Within r²SCAN+rVV10, La8SnBi4Te3 (R-3m) is found to have a reflectivity at 450 nm of 36 %, a reflectivity at 550 nm of 35 %, a reflectivity at 633 nm of 35 % and a reflectivity at 650 nm of 34 %.
Within r²SCAN, Cs2HOCl (P2_1/m) (remark: without LO-TO splitting) is found to have an ω_max(Γ) of 3764 cm-1.
Within PET-OMat-S (machine-learned potential), Sc4Fe3RuIn4 (Imm2) is found to have a bulk modulus B of 96 GPa.
Within r²SCAN, Ti3PO2 (P-3m1) is found to have a d ln M/d ln V of 4.83 and a bulk modulus B of 163 GPa.
Within HSE, Ta2TiNb3 (R-3m) is found to have a lowest optical-branch frequency at the BZ center (negative for an imaginary mode) of 105.8 cm-1.
MgCd2ZnSO3 (Pm) (-0.8% uniaxial strain along [010]) was studied in GGA-PBEsol, where its computed direct gap Eg,dir equals 0.368 eV.
CdZn4S2Te3 (R3m) (under biaxial strain of +1.6% in the (10-10) plane, other dimensions fixed) was studied in MACE-MPA-0+D3(BJ) (machine-learned potential), where its elastic strain energy equals 4.902 meV per atom and its average in-plane normal stress (+ tensile, − compressive) equals 1.825 GPa.
U2Rh2In (P4/mbm) was studied in MACE-MPA-0 (machine-learned potential), where its formation energy per atom equals -0.38 eV/atom.